Cl2 Hg1 (space group Pnma)
functional: r²SCAN+D3
cell volume (Z = 4): 322.8 Å³

As2 Zn1 (space group P-3m1)
functional: LDA
cell volume: 54.14 Å³
number of formula units Z: 1

As1 Ge1 (space group R3m)
functional: rev-vdW-DF2
cell volume (hexagonal axes): 292.7 Å³
number of formula units Z: 6

ordered Si0.5Ge0.5 (space group P3m1)
functional: PBEsol
cell volume (8 atoms): 170.1 Å³
volume per atom: 21.26 Å³

Bi1 Ca1 I1 Mg1 (space group R-3m)
functional: r²SCAN+rVV10
cell volume (hexagonal axes): 819.6 Å³
number of atoms in the cell: 24

Ba1 P2 Zr1 (space group R-3m)
functional: r²SCAN+SOC
cell volume (hexagonal axes, 12 atoms): 300.1 Å³

Ba1 Si1 Zn1 (space group Pmmm)
functional: r²SCAN
cell volume: 160.7 Å³
number of formula units Z: 2
volume per atom: 26.78 Å³

C1 Sc1 Y2 (space group C2/c)
functional: r²SCAN+SOC
cell volume (16 atoms): 378.4 Å³

Cs3ErY2Te6 (space group C2/m)
functional: r²SCAN+rVV10
cell volume (24 atoms): 926.6 Å³
volume per atom: 38.61 Å³

Al1 N2 Ti7 (space group Fm-3m)
functional: LDA
cell volume: 543.6 Å³
number of formula units Z: 4

ordered Ga0.4Al0.6As0.2Sb0.8 (space group Cm)
functional: PET-OMat-S (machine-learned potential)
cell volume (20 atoms): 576.1 Å³

TaAs (space group P-62m)
functional: PET-OMat-S (machine-learned potential)
cell volume (Z = 3): 121.6 Å³
volume per atom: 20.27 Å³

In5 N2 P2 Sb1 (space group Cm)
functional: PBEsol
cell volume: 444.9 Å³
number of formula units Z: 2
volume per atom: 22.25 Å³

Ir2 Ni1 (space group Cmcm)
functional: r²SCAN
cell volume (12 atoms): 157.1 Å³

B4 Mg1 (space group C2/m)
functional: r²SCAN
cell volume: 178.0 Å³
number of formula units Z: 4
volume per atom: 8.900 Å³

Ga2SnBi2 (space group R3m)
functional: r²SCAN
cell volume (hexagonal axes): 1975 Å³
number of atoms in the cell: 60
volume per atom: 32.91 Å³

Li1 Na2 Sb1 (space group F-43m)
functional: HSE06
cell volume: 367.5 Å³
number of formula units Z: 4

WReO6 (space group P4/mmm)
functional: vdW-DF-cx
cell volume (8 atoms): 108.3 Å³

Ge2 Rh3 Sn1 (space group P-62m)
functional: r²SCAN
cell volume (6 atoms): 103.3 Å³

Hf2 Mo1 N6 Nb3 (space group Amm2)
functional: MACE-MPA-0 (machine-learned potential)
cell volume: 266.0 Å³
number of atoms in the cell: 24

γ-TiAl (space group P4/mmm)
functional: rev-vdW-DF2
cell volume: 31.98 Å³
number of formula units Z: 1
volume per atom: 15.99 Å³

Bi1 Cl1 Hg1 O2 (space group Cmcm)
functional: r²SCAN+rVV10
cell volume (Z = 4): 359.8 Å³

PrCrGe3 (space group P63/mmc)
functional: PBE
cell volume (Z = 2): 190.1 Å³
volume per atom: 19.01 Å³

Cu1 O6 Sc1 Si2 (space group C2/c)
functional: PBEsol
cell volume (Z = 4): 554.8 Å³